Formula	Method	Remark	Result
MgPSe3(0001) on top of InN(11-20)	r2SCAN+rVV10 with HSE06 band edges	-	valence offset (film less substrate) -1.02 eV; conduction offset (film less substrate) 1.30 eV
ZnSnSb2(100) on top of AgI(100), fit 2	hybrid DFT (HSE06)	not checked against measurements	valence offset (film less substrate) 1.67 eV; conduction offset (film less substrate) -0.24 eV
P4mm PbTiO3(100) on Pnma Sn2S3(101)	r2SCAN+rVV10 with HSE06 band edges	-	valence offset (film less substrate) -1.26 eV; conduction offset (film less substrate) 0.38 eV
CdSnAs2(110) on top of AlF3(11-20)	r2SCAN+rVV10 with HSE06 band edges	-	valence offset (film less substrate) 7.11 eV; conduction offset (film less substrate) -3.45 eV
P42/mnm ZnF2(110) on Pa-3 MgSe2(110), fit 4	r2SCAN+rVV10 with HSE06 band edges	-	valence offset (film less substrate) -3.43 eV; conduction offset (film less substrate) 0.0567 eV
TlSbTe2(10-14) on top of BaZrO3(110)	r2SCAN+rVV10 with HSE06 band edges	-	valence offset (film less substrate) 2.87 eV; conduction offset (film less substrate) -1.70 eV
PbS(110) on top of InTaO4(110)	r2SCAN+rVV10 with HSE06 band edges	-	valence offset (film less substrate) 3.17 eV
Fd-3m Ge(110) on P-4m2 Ga2AsP(112) [zincblende (110)], fit 2	r2SCAN+rVV10 with HSE06 band edges	not checked against measurements	valence offset (film less substrate) 0.85 eV
MgPSe3(0001) on top of Si(111)	r2SCAN+rVV10 with HSE06 band edges	-	valence offset (film less substrate) -1.59 eV; conduction offset (film less substrate) 0.292 eV
WS2(0001) on top of Al4SiC4(10-10)	r2SCAN+rVV10 with HSE06 band edges	-	valence offset (film less substrate) 0.314 eV; conduction offset (film less substrate) -0.114 eV
BeTe(110) on top of AlInP2(100) [zincblende (110)], fit 3	r2SCAN+rVV10 with dielectric-dependent hybrid r2SCAN band edges	this method missed its lab check	valence offset (film less substrate) 0.18 eV; conduction offset (film less substrate) 0.53 eV
LaTaO4(001) on top of cubic CdSe(110)	r2SCAN+rVV10 with HSE06 band edges	-	valence offset (film less substrate) -1.88 eV; conduction offset (film less substrate) 1.73 eV
ZnSnP2(100) on top of Si3Ge(110) [diamond structure (100)], fit 2	r2SCAN+rVV10	not checked against measurements	valence offset (film less substrate) -0.65 eV; conduction offset (film less substrate) 0.18 eV
tetragonal HfO2(100) on top of Dy2O3(110)	r2SCAN+rVV10 with HSE06 band edges	4f levels left out	valence offset (film less substrate) 0.289 eV; conduction offset (film less substrate) 1.10 eV
SnF3(111) on top of Cu2O(111)	r2SCAN+rVV10 with HSE06 band edges	-	valence offset (film less substrate) -2.35 eV; conduction offset (film less substrate) -0.34 eV
CuBr(110) on top of AlGaAs2(112) [zincblende (110)], fit 2	r2SCAN+rVV10 with HSE06 band edges	not checked against measurements	valence offset (film less substrate) -0.49 eV; conduction offset (film less substrate) -0.05 eV